Computed values

When Br5 Cl13 Ru2 (space group P1) is calculated with r2SCAN+rVV10, the unit cell volume is 633.2 Å³ and the number of atoms in the cell is 20.

When Au1 Ba1 Si1 (space group P-6m2) is calculated with PBE, the volume of the conventional unit cell is 82.62 Å³ and the number of formula units Z is 1.